DFT results

Ag3GaO8Pd3 (C2/m); DFT-r2SCAN; convex hull distance ΔE_hull: 82 meV/atom; energy of cohesion: 3.73 eV per atom; total DOS at the Fermi energy: 0.04 per eV per atom; γ_band: 1.3 mJ/(mol K²); mass per unit volume: 6.76 g/cm^3
Na2S8Ta3 (C2/m); DFT-r2SCAN; convex hull distance ΔE_hull: 29 meV/atom; energy of cohesion: 5.02 eV per atom; total DOS at the Fermi energy: 0.18 per eV per atom; γ_band: 5.6 mJ/(mol K²); mass per unit volume: 4.78 g/cm^3; formation energy with SOC: -1.196 eV per atom
CrTe6Ti2 (C2/m); r2SCAN+rVV10; convex hull distance ΔE_hull: 3 meV/atom; energy of cohesion: 3.86 eV per atom; total DOS at the Fermi energy: 0.25 per eV per atom; γ_band: 5.31 mJ/(mol K²); mass per unit volume: 6.24 g/cm^3; formation energy with SOC: -0.678 eV per atom
N3Ni3Sc2Ti4 (C2/c); DFT-r2SCAN; convex hull distance ΔE_hull: 102 meV/atom; energy of cohesion: 5.78 eV per atom; total DOS at the Fermi energy: 0.60 per eV per atom; γ_band: 17.0 mJ/(mol K²); mass per unit volume: 5.61 g/cm^3
Ni4PdPt4 (I4/mmm); DFT-r2SCAN; convex hull distance ΔE_hull: 61 meV/atom; energy of cohesion: 5.11 eV per atom; total DOS at the Fermi energy: 1.20 per eV per atom; γ_band: 25.47 mJ/(mol K²); mass per unit volume: 15.45 g/cm^3; formation energy with SOC: -0.050 eV per atom
NiBi3(s); DFT-r2SCAN; volume change relative to the constituent elements: -8.64 %; energy of formation ΔEf: 10.00 kJ/mol; energy relative to competing phases: 10.0 kJ/mol; E-modulus: 25.3 GPa; B: 22 GPa; shear modulus of elasticity: 10 GPa
PdSe6U (P-1); r2SCAN+rVV10; convex hull distance ΔE_hull: 140 meV/atom; energy of cohesion: 3.92 eV per atom; total DOS at the Fermi energy: 0.31 per eV per atom; γ_band: 5.92 mJ/(mol K²); mass per unit volume: 6.88 g/cm^3; formation energy with SOC: -0.597 eV per atom
Ca6Pd5Pt (Cmmm); DFT-r2SCAN; convex hull distance ΔE_hull: 14 meV/atom; energy of cohesion: 3.94 eV per atom; total DOS at the Fermi energy: 0.33 per eV per atom; γ_band: 9.4 mJ/(mol K²); mass per unit volume: 6.26 g/cm^3; formation energy with SOC: -0.696 eV per atom
Ag2S2Se2SiZn (C2), element: Zn; r2SCAN, harmonic; upper bound over lower bound of the lowest forbidden phonon frequency range (DFT-r2SCAN, 1 if there is none): 1.08; zero-point energy (ZPE) calculated with r2SCAN: 34.2 meV/atom; r2SCAN vibrational entropy at 298 K: 293.6 J/(mol K); r2SCAN Zn-projected mean phonon frequency ⟨ω⟩: 136 1/cm; mean force constant of Zn (r2SCAN): 89 N/m; single-axis r.m.s. atomic displacement √⟨u²⟩ of Zn at T = 0 K (r2SCAN meta-GGA): 0.05099 Å
V6Zn2C (P-62m); DFT-r2SCAN; energy of cohesion: 4.46 eV per atom; total DOS at the Fermi energy: 0.81 per eV per atom; γ_band: 17.28 mJ/(mol K²); mass per unit volume: 6.64 g/cm^3
GeHo2MgO6 (P21/c); a learned potential, harmonic, on a structure that the potential relaxed and DFT didn't; upper edge divided by lower edge of the lowest-frequency gap in the phonon spectrum computed with a machine-learning force field (1 without a gap): 1.05; vibrational zero-point energy calculated with a machine learning force field: 68.5 meV/atom; harmonic lattice entropy at 298 K from ML force field phonons: 183 J/(mol K)
LiRhSn4 (I4/mcm); DFT-r2SCAN; convex hull distance ΔE_hull: 0.0 meV/atom; energy of cohesion: 3.67 eV per atom; total DOS at the Fermi energy: 0.20 per eV per atom; γ_band: 2.88 mJ/(mol K²); mass per unit volume: 7.73 g/cm^3; formation energy with SOC: -0.319 eV per atom
Co2NiSn (P4/mmm); PBEsol+DMFT; electronic specific-heat coefficient γ: 61.92 mJ/(mol K²)
AuP8Pd3 (R-3); DFT-r2SCAN; convex hull distance ΔE_hull: 93 meV/atom; energy of cohesion: 3.88 eV per atom; total DOS at the Fermi energy: 0.43 per eV per atom; γ_band: 12.1 mJ/(mol K²); mass per unit volume: 6.51 g/cm^3; formation energy with SOC: -0.324 eV per atom
BeKSb (P63/mmc); DFT-PBEsol; minimum optical phonon frequency ω_min at the Γ point (imaginary modes negative): 46.01 1/cm; directionally averaged linear coefficient of thermal expansion (CTE) at 300 K: 17.58 10⁻⁶/K; linear thermal expansion coefficient perpendicular to the c axis at 300 K: 7.078 10⁻⁶/K; c-axis coefficient of thermal expansion (CTE) at 300 K: 38.57 10⁻⁶/K; Grüneisen γ(300 K): 1.165; Cp(300 K): 67.74 J/(mol K)
AsBa2LaO6 (Fm-3m); PBEsol, harmonic; upper bound over lower bound of the lowest phononic bandgap from DFT-PBEsol (taken as 1 without a gap): 1.28; E_ZPE from PBEsol phonons: 53.9 meV/atom; S_vib (298 K, PBEsol): 257 J/(mol K); octahedral rotation mode frequency in PBEsol (negative values denote imaginary frequencies): 33 1/cm
Cu8Sr3Zn3 (Immm); DFT-r2SCAN; convex hull distance ΔE_hull: 52 meV/atom; energy of cohesion: 3.01 eV per atom; total DOS at the Fermi energy: 0.39 per eV per atom; γ_band: 12.9 mJ/(mol K²); mass per unit volume: 6.13 g/cm^3
AlMg2 (P-62m); DFT-r2SCAN; convex hull distance ΔE_hull: 27 meV/atom; energy of cohesion: 2.33 eV per atom; total DOS at the Fermi energy: 0.37 per eV per atom; γ_band: 2.61 mJ/(mol K²); mass per unit volume: 2.06 g/cm^3
HfZrTi2N4 (I4/mmm); PBEsol+DMFT; electronic specific-heat coefficient γ: 9.048 mJ/(mol K²)
La3MgZn (Cmcm); DFT-r2SCAN; convex hull distance ΔE_hull: 44 meV/atom; energy of cohesion: 3.15 eV per atom; total DOS at the Fermi energy: 0.82 per eV per atom; γ_band: 9.60 mJ/(mol K²); mass per unit volume: 5.47 g/cm^3
Ni5P2Th (Immm); PBEsol+DMFT at 600 K with a fixed double counting; magnetic-ion share of the DMFT DOS at the gap edge where that share is smaller (0 if gapless or if a wide band sets the gap): 0.00 %; electronic heat capacity coefficient by DMFT: 19.36 mJ/(mol K²)
C15 LaRh2 (Fd-3m); r2SCAN with the coupling to phonons; Sommerfeld coefficient γ (r2SCAN, SOC-corrected where applicable): 3.93 mJ/(mol K²); vs experimental value: Sommerfeld coefficient = 6.39 mJ/(mol K²)
GeNiRh2 (Fm-3m), (110) surface plane, film thickness 8.3 Å; PBEsol+DMFT; electronic specific-heat coefficient γ: 28.984 mJ/(mol K²)
OPtS3Ti (Cm); PBEsol+DMFT; electronic specific-heat coefficient γ: 2.082 mJ/(mol K²)